Q: What does SevenNet-0 (machine-learned potential) give for MgAl2TiO6 (space group #164)?
A: The elastic constant C44 is 11.94 GPa and the Poisson's ratio (Hill average) is 0.244.

Q: What does MACE-MPA-0 (machine-learned potential) give for Li2BaSiO4 (space group I-42m) (on the lattice of Li2BaGeO4)?
A: The elastic constant C44 is 23.04 GPa, the Poisson's ratio (Hill average) is 0.300, the longitudinal speed of sound in a polycrystal is 5.156 km/s, the transverse speed of sound in a polycrystal is 2.758 km/s and the elastic Debye temperature is 385.2 K.

Q: What does optPBE-vdW give for AuAlTe2 (space group #122)?
A: The elastic constant C44 is 23.44 GPa, the Poisson's ratio (Hill average) is 0.338, the longitudinal speed of sound in a polycrystal is 3.334 km/s, the transverse speed of sound in a polycrystal is 1.650 km/s and the elastic Debye temperature is 175.0 K.

Q: What does PET-MAD-S 1.6 (machine-learned potential) give for ordered BeSe0.5Te0.5 (space group #122)?
A: The elastic constant C44 is 59.51 GPa, the Poisson's ratio (Hill average) is 0.208, the longitudinal speed of sound in a polycrystal is 5.190 km/s, the transverse speed of sound in a polycrystal is 3.151 km/s and the elastic Debye temperature is 383.3 K.

Task: estimate the Stillinger-Weber (force field) result for ordered Cd0.5Hg0.5S0.25Se0.75 (space group #156).
Answer: elastic constant C44 23.58 GPa, Poisson's ratio (Hill average) 0.297, longitudinal speed of sound in a polycrystal 3.640 km/s, transverse speed of sound in a polycrystal 1.954 km/s and elastic Debye temperature 216.3 K

Task: estimate the PET-OMAD-S (machine-learned potential) result for Pb4MgS3Se2 (space group #107).
Answer: elastic constant C44 5.71 GPa and Poisson's ratio (Hill average) 0.327

Task: estimate the DFT-PBEsol result for TiMnPb (space group #194) (remark: doubtful).
Answer: elastic constant C44 39.18 GPa and largest spin moment on one atom 2.993 μB

Q: What does MACE-MPA-0 (machine-learned potential) give for Mg2Sc2O5 (space group #194)?
A: The elastic constant C44 is 50.03 GPa, the Poisson's ratio (Hill average) is 0.327, the longitudinal speed of sound in a polycrystal is 7.810 km/s, the transverse speed of sound in a polycrystal is 3.961 km/s and the elastic Debye temperature is 569.1 K.